Simulation summary

Compound & Symmetry & Theory & Result \\
\hline
orthorhombic In2 Mg5 Rh1 & Amm2 & r2SCAN meta-GGA & cell volume (Z = 2) 309.7 Å³ \\
hexagonal Ge17 N18 V1 Zr36 & P$\bar{6}$m2 & r2SCAN meta-GGA & unit cell volume (72 atoms) 1143 Å³; volume per atom 15.88 Å³ \\
monoclinic Cu2 Ga1 In1 O16 W4 & C2 & DFT (PBEsol) & unit cell volume 532.3 Å³; number of formula units Z 2; volume per atom 11.09 Å³ \\
Zr2GaB & R-3m & DFT (PBEsol) & volume of the conventional unit cell (hexagonal axes, Z = 3) 205.8 Å³; volume per atom 17.15 Å³ \\
tetragonal Nb1 Ni1 & P4/mmm & LAK & cell volume (Z = 1) 29.43 Å³ \\
tetragonal ordered TiGe$_{0.25}$Si$_{1.75}$ & P4mm & MS-PBEl & cell volume 173.6 Å³; number of atoms in the cell 12 \\
BaGaF5 & P212121 & r2SCAN meta-GGA & volume of the conventional unit cell (Z = 4) 390.0 Å³ \\
tetragonal ordered Hg$_{0.5}$Cd$_{0.5}$I$_{2}$ & P$\bar{4}$m2 & vdW-DF-cx & unit cell volume (6 atoms) 240.0 Å³ \\
full-Heusler Rh$_{2}$MnGe & - & r2SCAN meta-GGA & unit cell volume (Z = 4) 220.0 Å³; volume per atom 13.75 Å³ \\
monoclinic Co1 F3 Na1 & P2$_{1}$/c & r²SCAN+U & unit cell volume 234.0 Å³; number of formula units Z 4; volume per atom 11.70 Å³ \\
cubic Pt1 Sb1 & F$\bar{4}$3m & LAK & volume of the conventional unit cell 222.4 Å³; number of atoms in the cell 8; volume per atom 27.80 Å³ \\
orthorhombic Ba2 Ca1 F6 & Immm & PET-MAD-S 1.6 (machine-learned potential) & conventional cell volume 315.6 Å³; number of formula units Z 2 \\